Computed values

Sr4SSe3 in P2/c
functional: PET-OMat-S (machine-learned potential)
unit cell volume: 486.7 Å³
number of atoms in the cell: 16
volume per atom: 30.42 Å³

CdSiAsCl in P3m1, #156
functional: vdW-DF-C09
unit cell volume: 201.3 Å³
number of formula units Z: 2

FePtCo₂Mn₈ in Pm, #6
functional: MACE-MPA-0 (machine-learned potential)
unit cell volume (12 atoms): 141.5 Å³

CsCaLaI₆ in P312, #149
functional: DFT (r2SCAN)
unit cell volume (9 atoms): 488.6 Å³
volume per atom: 54.29 Å³

Pb₃WO₅BrCl in Cmcm, #63
functional: PET-OMat-S (machine-learned potential)
unit cell volume: 876.1 Å³
number of atoms in the cell: 44
volume per atom: 19.91 Å³

EuRh₂ in Fd-3m, #227
functional: BEEF-vdW
unit cell volume: 456.3 Å³
number of atoms in the cell: 24

NbVW₄ in P4/mmm, #123
functional: DFT (r2SCAN)
unit cell volume (Z = 1): 94.26 Å³

C₃Si₅ in Pmm2, #25
functional: DFT (PBEsol)
unit cell volume: 101.8 Å³
number of formula units Z: 1

Ni₂HgGe in Fm-3m, #225
functional: DFT (PBEsol)
unit cell volume: 221.1 Å³
number of atoms in the cell: 16
volume per atom: 13.82 Å³

FeRuO₄ in Cmmm, #65
functional: r²SCAN+U
unit cell volume: 126.1 Å³
number of atoms in the cell: 12

SnP₂S₆ in R3, #146
functional: PBE0
unit cell volume (hexagonal axes, Z = 3): 703.9 Å³

ScSe in P63/mmc
functional: hybrid DFT (HSE06)
unit cell volume (4 atoms): 81.63 Å³